Computed values

## Ca2AgGa (space group No. 123)
DFT (LDA) results
volume of the unit cell: 90.83 Å³
number of atoms in the cell: 4

## Ni6O7 (space group P-1)
r2SCAN+U results
unit cell volume (Z = 2): 248.0 Å³

## Magnéli phase Ti6O11 (space group P-1)
r2SCAN+U results
conventional cell volume (34 atoms): 362.4 Å³

## TiFe2C (space group No. 225)
DFT (LDA) results
volume of the conventional unit cell: 146.6 Å³
number of formula units Z: 4

## calcite-type GaBO3 (space group No. 167)
DFT (r2SCAN) results
cell volume (hexagonal axes): 258.0 Å³
number of formula units Z: 6

## MnPtCoNi5 (space group No. 47)
DFT-PBEsol results
cell volume V: 90.06 Å³
number of atoms in the cell: 8

## TlMoF6 (space group No. 12)
DFT (r2SCAN) results
unit cell volume: 265.6 Å³
number of atoms in the cell: 16

## rutile-type PdF2 (space group P42/mnm)
DFT (r2SCAN) results
volume of the conventional unit cell (Z = 2): 84.24 Å³

## Zn2SeTe (space group No. 156)
DFT (r2SCAN) results
unit cell volume: 307.6 Å³
number of formula units Z: 3
volume per atom: 25.63 Å³

## LaAgOS (space group No. 156)
PET-OMat-S (machine-learned potential) results
conventional cell volume (Z = 1): 89.25 Å³

## Ba2HgSe2F2 (space group P-4m2)
hybrid DFT (HSE06) results
volume of the unit cell: 176.3 Å³
number of atoms in the cell: 7

## Nb (space group Im-3m)
ADP (force field) results
volume of the unit cell: 35.45 Å³
number of atoms in the cell: 2

## SbB3O6 (space group No. 5)
r2SCAN+rVV10 results
unit-cell volume (20 atoms): 213.8 Å³
volume per atom: 10.69 Å³

## Ag2ZnCl4 (space group No. 121)
HSEsol results
cell volume V (14 atoms): 380.0 Å³

## TiTaMo2 (space group No. 99)
AM05 results
unit cell volume: 63.55 Å³
number of formula units Z: 1

## LaY2Ga (space group No. 123)
DFT (r2SCAN) results
cell volume: 115.8 Å³
number of formula units Z: 1

## Ba2Cd3AgGe4 (space group No. 21)
vdW-DF3-opt1 results
cell volume (20 atoms): 476.8 Å³
volume per atom: 23.84 Å³

## Ca2O (space group No. 166)
DFT (LDA) results
unit-cell volume (hexagonal axes, 9 atoms): 180.1 Å³
volume per atom: 20.01 Å³

## NaCuHgTe2 (space group No. 115)
PET-OMat-S (machine-learned potential) results
cell volume (Z = 1): 147.4 Å³

## Ni3ZnO4 (space group No. 223)
DFT (r2SCAN) results
conventional cell volume (16 atoms): 147.9 Å³
volume per atom: 9.242 Å³

## Sr2BeN2 (space group C2/m)
hybrid DFT (HSE06) results
volume of the conventional unit cell: 352.2 Å³
number of atoms in the cell: 20

## NaNbF6 (space group No. 225)
DFT (r2SCAN) results
unit-cell volume: 582.4 Å³
number of formula units Z: 4

## CrBe7 (space group No. 225)
DFT (r2SCAN) results
unit cell volume (Z = 4): 274.9 Å³
volume per atom: 8.590 Å³

## TeSe2 (space group No. 5)
r2SCAN+D3(BJ) results
unit-cell volume (Z = 2): 174.1 Å³

## Ag2Cu3O6 (space group No. 2)
DFT (r2SCAN) results
unit cell volume: 135.0 Å³
number of formula units Z: 1
volume per atom: 12.27 Å³

## Bi4Se3 (space group No. 166)
DFT-PBEsol results
cell volume (hexagonal axes): 622.0 Å³
number of formula units Z: 3

## PbAcBi11Sc10TiO36 (space group P1)
DFT (r2SCAN) results
volume of the conventional unit cell: 834.0 Å³
number of formula units Z: 1

## Sn2Cd3Se3Te2 (space group R3m)
DFT-PBEsol results
conventional cell volume (hexagonal axes): 1012 Å³
number of atoms in the cell: 30
volume per atom: 33.72 Å³

## Rb5CuP2 (space group No. 166)
r2SCAN+rVV10 results
unit cell volume (hexagonal axes): 762.2 Å³
number of atoms in the cell: 24
volume per atom: 31.76 Å³

## PdPt2Sn4 (space group No. 8)
SG4 results
cell volume V (14 atoms): 283.7 Å³

## FeO (space group No. 15)
hybrid DFT (HSE06) results
volume of the conventional unit cell: 81.52 Å³
number of atoms in the cell: 8
volume per atom: 10.19 Å³

## Cs2MoBr6 (space group No. 225)
r2SCAN+U results
unit cell volume: 1287 Å³
number of formula units Z: 4